Task: estimate the DFT-r2SCAN result for the Cr_Mn defect in Heusler MnIr2Ga (substituted fraction x = 1/8).
Answer: near-Fermi-level density of states (DOS, window half-width ≈ 0.4 eV) 0.446 states/eV per atom, degree of spin polarisation around E_F 83.14 %, cell spin magnetic moment 31.81 μB and maximum atom-resolved spin moment 3.787 μB

Q: What does v2-sregTM give for the neutral V_Cu defect (site 4 of 5) in NiCu7 (P2/m, #10) (simulation box of 32 atoms)?
A: The near-Fermi-level density of states (DOS, window half-width ≈ 0.4 eV) is 0.466 states/eV per atom.

Task: estimate the DFT-PBEsol result for In substituting for Al in LaAg3Al (I4mm) (1 in 5).
Answer: near-Fermi-level density of states (DOS, window half-width ≈ 0.4 eV) 0.684 states/eV per atom

Q: What does DFT-HSE06 give for the Zn_Pt defect in PtNi2Cu5 (Pbam, #55) (substituted fraction x = 1/4)?
A: The near-Fermi-level density of states (DOS, window half-width ≈ 0.4 eV) is 0.348 states/eV per atom.

Task: estimate the DFT-r2SCAN result for the neutral Mo_i defect in WMo3C2 (P2, #3) (simulation box of 24 atoms).
Answer: near-Fermi-level density of states (DOS, window half-width ≈ 0.4 eV) 0.498 states/eV per atom

Q: What does DFT-HSE06 give for Pt2GeSi (Pmn2_1, #31) (in the Ni2GeSi lattice)?
A: The near-Fermi-level density of states (DOS, window half-width ≈ 0.4 eV) is 0.158 states/eV per atom.

Task: estimate the SG4 result for Ta8VN9 (R3m, #160) (widely separated impurity pair).
Answer: near-Fermi-level density of states (DOS, window half-width ≈ 0.4 eV) 0.073 states/eV per atom

Q: What does DFT-PBEsol give for Zr2Rh2Ag (P4/mbm, #127)?
A: The near-Fermi-level density of states (DOS, window half-width ≈ 0.4 eV) is 0.702 states/eV per atom.

Task: estimate the MS1 result for W2Mo2P5As3 (Cm, #8) (P = 3 GPa).
Answer: near-Fermi-level density of states (DOS, window half-width ≈ 0.4 eV) 0.193 states/eV per atom

Q: What does DFT-r2SCAN give for NbSnTeS2Se (Cm, #8)?
A: The near-Fermi-level density of states (DOS, window half-width ≈ 0.4 eV) is 0.362 states/eV per atom.

Task: estimate the vdW-DF3-opt2 result for RuCu2Al3 (P4/mmm, #123) (remark: doubtful).
Answer: near-Fermi-level density of states (DOS, window half-width ≈ 0.4 eV) 0.233 states/eV per atom

Q: What does r2SCAN+SOC give for I substituting for Te (next to 3 Cu and 2 Ti) in a sheet of Cu2TiTe3 (5.56% I)?
A: The near-Fermi-level density of states (DOS, window half-width ≈ 0.4 eV) is 0.384 states/eV per atom.

Task: estimate the HSE12 result for the neutral V_Sr defect in Sr2Cu3Se2O2 (I4/mmm, #139) (simulation box of 36 atoms) (remark: doubtful: a missing or small moment may come from starting with too little spin, or none).
Answer: near-Fermi-level density of states (DOS, window half-width ≈ 0.4 eV) 0.258 states/eV per atom

Task: estimate the r2SCAN+SOC result for La substituting for Ba in BaPt2Zn2 (I4/mmm) (1 in 5).
Answer: near-Fermi-level density of states (DOS, window half-width ≈ 0.4 eV) 0.391 states/eV per atom

Task: estimate the r2SCAN+SOC result for Pt5Pd2Zn (I4/mmm, #139).
Answer: near-Fermi-level density of states (DOS, window half-width ≈ 0.4 eV) 0.921 states/eV per atom

Q: What does r2SCAN+D3(BJ) give for 4Hc-TaSe2 (ε_biax = +0.5% in the (0001) plane)?
A: The near-Fermi-level density of states (DOS, window half-width ≈ 0.4 eV) is 0.641 states/eV per atom, the total energy per atom referenced to zero strain is 0.770 meV/atom and the mean biaxial stress (tension positive) is 1.103 GPa.

Q: What does DFT (LDA) give for VW3Se6Te2 (P-6m2, #187) (remark: doubtful: the average over energy may be far from the value at the Fermi level itself, and can even change the other way)?
A: The near-Fermi-level density of states (DOS, window half-width ≈ 0.4 eV) is 0.243 states/eV per atom.

Q: What does DFT-HSE06 give for the neutral Sr_Ba defect in Ba3Sr3AgZn2 (P31m, #157) (simulation box of 27 atoms)?
A: The near-Fermi-level density of states (DOS, window half-width ≈ 0.4 eV) is 0.994 states/eV per atom.

Task: estimate the DFT-PBEsol result for the Re_Pt defect in Pt2Si3 (P6_3/mmc, #194) (6.25% Re doping).
Answer: near-Fermi-level density of states (DOS, window half-width ≈ 0.4 eV) 0.288 states/eV per atom

Task: estimate the MS-PBEl result for Y7Rh3 (P63mc).
Answer: near-Fermi-level density of states (DOS, window half-width ≈ 0.4 eV) 1.057 states/eV per atom

Task: estimate the BLYP result for the neutral Al_Cu defect (next to 8 Al and 3 Cu) in Ni2Cu4Al9 (P-3m1, #164) (simulation box of 45 atoms).
Answer: near-Fermi-level density of states (DOS, window half-width ≈ 0.4 eV) 0.275 states/eV per atom

Q: What does SG4 give for the Sb_Sn defect (site 1 of 4) in Au3CuSn4 (P-3m1, #164) (substituted fraction x = 1/24)?
A: The near-Fermi-level density of states (DOS, window half-width ≈ 0.4 eV) is 0.365 states/eV per atom.

Q: What does DFT-PBEsol give for the In_Si defect in full-Heusler MnFe2Si (substituted fraction x = 1/8)?
A: The near-Fermi-level density of states (DOS, window half-width ≈ 0.4 eV) is 0.795 states/eV per atom, the degree of spin polarisation around E_F is 78.89 %, the cell spin magnetic moment is 23.02 μB and the maximum atom-resolved spin moment is 2.504 μB.

Q: What does DFT-HSE06 give for the Hf_Zr defect in ScZrAl (I4mm, #107) (substituted fraction x = 1/9)?
A: The near-Fermi-level density of states (DOS, window half-width ≈ 0.4 eV) is 0.542 states/eV per atom.

Task: estimate the DFT (LDA) result for B2 IrAl (Pm-3m).
Answer: near-Fermi-level density of states (DOS, window half-width ≈ 0.4 eV) 0.358 states/eV per atom

Q: What does TM give for VGa12 (Im-3, #204)?
A: The near-Fermi-level density of states (DOS, window half-width ≈ 0.4 eV) is 0.452 states/eV per atom, the degree of spin polarisation around E_F is -7.91 % and the maximum atom-resolved spin moment is 0.687 μB.

Task: estimate the rVV10 result for the neutral V_Ta defect in Ta2ReS5Se (Cm, #8) (simulation box of 36 atoms).
Answer: near-Fermi-level density of states (DOS, window half-width ≈ 0.4 eV) 0.490 states/eV per atom

Task: estimate the TASK result for Nb2RuCo3 (R-3m, #166).
Answer: near-Fermi-level density of states (DOS, window half-width ≈ 0.4 eV) 1.320 states/eV per atom

Task: estimate the SOGGA11 result for La2AuZnGe2 (P-6m2, #187).
Answer: near-Fermi-level density of states (DOS, window half-width ≈ 0.4 eV) 0.613 states/eV per atom

Task: estimate the OFR2 result for Mo2Si5C7 (R3m, #160).
Answer: near-Fermi-level density of states (DOS, window half-width ≈ 0.4 eV) 0.267 states/eV per atom

Task: estimate the TASK result for Mg2GdAg (I4/mmm, #139).
Answer: near-Fermi-level density of states (DOS, window half-width ≈ 0.4 eV) 0.361 states/eV per atom and maximum atom-resolved spin moment 7.181 μB

Q: What does DFT-HSE06 give for ZrIrSi (Pnma, #62)?
A: The near-Fermi-level density of states (DOS, window half-width ≈ 0.4 eV) is 0.424 states/eV per atom.